Simulation summary

Crystal; Symmetry; Method; Spin magnetisation [T]
OSe2SrV; C2/m, no. 12; r²SCAN + spin-orbit coupling; 0.13
CaCu5-type Fe5Th; -; r²SCAN + spin-orbit coupling; 1.48
CsMnSe3Zr; Cmcm, no. 63; r²SCAN + spin-orbit coupling; 0.28
CoCrGaV; F-43m, no. 216; r²SCAN + spin-orbit coupling; 0.23
AsBaCo2P; I4mm, no. 107; r²SCAN + spin-orbit coupling; 0.14
CoFeIrZn; F-43m, no. 216; r²SCAN + spin-orbit coupling; 1.13
ZrMnNi; Imma; r²SCAN + spin-orbit coupling; 0.70
MnMoSi; P-62m, no. 189; r²SCAN + spin-orbit coupling; 0.28